DFT results

Heusler FeCo2Ge, platinum dopant on a germanium site (Pt_Ge), 25% Pt by PBEsol+DMFT -> largest lasting moment of a d shell in the paramagnet 2.625 μB, largest instantaneous moment of a d shell 2.813 μB
orthorhombic Pt3Pd2In [#70], at 5 GPa by PBEsol+DMFT -> largest lasting moment of a d shell in the paramagnet 0.024 μB, largest instantaneous moment of a d shell 0.706 μB, mass enhancement of the quasiparticles 1.016
tetragonal Fe3Co3Ni2 [#99], on the lattice of Fe3Co3Pt2 by PBEsol+DMFT -> largest lasting moment of a d shell in the paramagnet 2.545 μB, largest instantaneous moment of a d shell 2.768 μB
L12 CoPt3, +1% uniaxial strain along [001] by PBEsol+DMFT -> largest lasting moment of a d shell in the paramagnet 1.676 μB, largest instantaneous moment of a d shell 1.946 μB, mass enhancement of the quasiparticles 3.323
TiCoNiZn [F-43m] by PBEsol+DMFT -> largest lasting moment of a d shell in the paramagnet 0.343 μB, largest instantaneous moment of a d shell 1.629 μB, mass enhancement of the quasiparticles 1.463
orthorhombic TiInSn [#63] by PBEsol+DMFT -> largest lasting moment of a d shell in the paramagnet 0.218 μB, largest instantaneous moment of a d shell 1.695 μB, mass enhancement of the quasiparticles 1.226
cubic iron (Fe) [#225], +0.5% uniaxial strain along [111] by PBEsol+DMFT -> largest lasting moment of a d shell in the paramagnet 0.606 μB, largest instantaneous moment of a d shell 1.917 μB, mass enhancement of the quasiparticles 1.886
monoclinic BaAgCrTe3 [#11], (001) face, 9.5 Å film by PBEsol+DMFT -> largest lasting moment of a d shell in the paramagnet 3.684 μB, largest instantaneous moment of a d shell 3.857 μB
NbWB4 [R3m], 1 + 1 superlattice by PBEsol+DMFT -> largest lasting moment of a d shell in the paramagnet 0.000 μB, largest instantaneous moment of a d shell 1.677 μB, mass enhancement of the quasiparticles 1.030
ZrV2C2 [Immm] by PBEsol+DMFT -> largest lasting moment of a d shell in the paramagnet 0.093 μB, largest instantaneous moment of a d shell 1.748 μB, mass enhancement of the quasiparticles 1.158
tetragonal Mn2FeSn [#123], on the lattice of Mn2FeGe by PBEsol+DMFT -> largest lasting moment of a d shell in the paramagnet 1.947 μB, largest instantaneous moment of a d shell 2.594 μB
B2 VRu [Pm-3m], Ge substituting for V, 6.25% Ge by PBEsol+DMFT -> largest lasting moment of a d shell in the paramagnet 0.475 μB, largest instantaneous moment of a d shell 1.897 μB
tetragonal Co2TlSe2 [#139], (101) face, 7.3 Å film by PBEsol+DMFT -> largest lasting moment of a d shell in the paramagnet 0.783 μB, largest instantaneous moment of a d shell 1.566 μB, mass enhancement of the quasiparticles 1.978
MnSnSe4 [P2/m], sheet, 3 layers by PBEsol+DMFT -> largest lasting moment of a d shell in the paramagnet 3.219 μB, largest instantaneous moment of a d shell 3.442 μB
Ni6InSb [P-6m2], neutral H interstitial, 24-atom cell by PBEsol+DMFT -> largest lasting moment of a d shell in the paramagnet 0.102 μB, largest instantaneous moment of a d shell 0.985 μB
cubic Nb3In [#223], at 3 GPa by PBEsol+DMFT -> largest lasting moment of a d shell in the paramagnet 0.216 μB, largest instantaneous moment of a d shell 1.752 μB, mass enhancement of the quasiparticles 1.152
Fe7Co [Fm-3m] by PBEsol+DMFT -> largest lasting moment of a d shell in the paramagnet 1.644 μB, largest instantaneous moment of a d shell 2.342 μB, mass enhancement of the quasiparticles 3.754
orthorhombic RuAl2 [#70], -0.5% biaxial strain in the (100) plane by PBEsol+DMFT -> largest lasting moment of a d shell in the paramagnet 0.020 μB, largest instantaneous moment of a d shell 1.400 μB
Cd4Cu2S5O [C2/m], at 10 GPa by PBEsol+DMFT -> largest lasting moment of a d shell in the paramagnet 0.022 μB, largest instantaneous moment of a d shell 0.541 μB, mass enhancement of the quasiparticles 1.019
C15 TaCo2 [#227] by PBEsol+DMFT -> largest lasting moment of a d shell in the paramagnet 0.263 μB, largest instantaneous moment of a d shell 1.499 μB, mass enhancement of the quasiparticles 1.408
NaRuPb2O6 [R3] by PBEsol+DMFT -> largest lasting moment of a d shell in the paramagnet 0.940 μB, largest instantaneous moment of a d shell 1.841 μB, mass enhancement of the quasiparticles 1.961
orthorhombic Sr4RuMnO8 [#65], sulfur dopant on an oxygen site (S_O) (next to 1 Mn), 1 in 16 by PBEsol+DMFT (remark: not the ground state) -> largest lasting moment of a d shell in the paramagnet 2.983 μB, largest instantaneous moment of a d shell 3.188 μB
rhombohedral MnNiSe3 [#148], (0001) face, 10.5 Å film by PBEsol+DMFT -> largest lasting moment of a d shell in the paramagnet 3.027 μB, largest instantaneous moment of a d shell 3.298 μB
MnAl [Pm-3m], +2.4% biaxial strain in the (001) plane, other dimensions held by PBEsol+DMFT -> largest lasting moment of a d shell in the paramagnet 2.129 μB, largest instantaneous moment of a d shell 2.679 μB